{"compound": "Na₂TiO₃ (sodium titanium oxide)", "space_group": "C2/c, monoclinic", "method": "r2SCAN meta-GGA", "stiffness coefficient c46 [GPa]": -14.9}
{"compound": "Sr-Ir-Al compound SrIrAl₉", "space_group": "P6₃/mmc, hexagonal", "method": "r2SCAN meta-GGA", "stiffness coefficient c11 [GPa]": 98.6, "stiffness coefficient c12 [GPa]": 61.0, "stiffness coefficient c13 [GPa]": 63.5, "stiffness coefficient c33 [GPa]": 187, "stiffness coefficient c44 [GPa]": 54.1}
{"compound": "GaInSSe", "space_group": "P3m1, trigonal", "method": "r2SCAN+rVV10", "stiffness coefficient c11 [GPa]": 88.8, "stiffness coefficient c12 [GPa]": 25.7, "stiffness coefficient c13 [GPa]": 12.5, "stiffness coefficient c33 [GPa]": 30.6, "stiffness coefficient c44 [GPa]": 9.7, "stiffness coefficient c14 [GPa]": 5.7}
{"compound": "EuHgSnS4", "space_group": "Ama2", "method": "r2SCAN+rVV10", "stiffness coefficient c11 [GPa]": 68.1, "stiffness coefficient c12 [GPa]": 22.5, "stiffness coefficient c13 [GPa]": 30.3, "stiffness coefficient c22 [GPa]": 57.7, "stiffness coefficient c23 [GPa]": 29.1, "stiffness coefficient c33 [GPa]": 110}